Calculated properties

Task: estimate the hybrid DFT (HSE06) result for a Zr<sub>Ba</sub> center (site 1 of 2) in rhombohedral Ba<sub>2</sub>PtCu (R3m) (sublattice concentration 1/14).
Answer: density of states N(E) averaged over approximately E<sub>F</sub> ± 0.4 eV 0.601 states/eV per atom

Q: What does DFT (r2SCAN) give for hexagonal YVGe<sub>3</sub> (P6<sub>3</sub>/mmc)?
A: The V<sub>zz</sub>(Ge) is 2.79 ×10²¹ V/m², the EFG asymmetry parameter η at the Ge site is 0.10, the modulus of the germanium nuclear quadrupole coupling e²Qq/h is 13.2 MHz and the highest NQR transition frequency for Ge is 2.20 MHz.

Q: What does DFT (r2SCAN) give for monoclinic Ca<sub>3</sub>Ni<sub>2</sub>Sn<sub>4</sub> (C2/m)?
A: The elastic constant C<sub>11</sub> is 84.0 GPa, the elastic constant C<sub>12</sub> is 47.6 GPa, the elastic constant C<sub>13</sub> is 36.8 GPa, the elastic constant C<sub>22</sub> is 124 GPa, the elastic constant C<sub>23</sub> is 26.8 GPa and the elastic constant C<sub>33</sub> is 101 GPa.

Task: estimate the DFT (r2SCAN) result for tetragonal Ti<sub>6</sub>MnCo (I4/mmm) (at 4.5 GPa).
Answer: density of states N(E) averaged over approximately E<sub>F</sub> ± 0.2 eV 1.061 states/eV per atom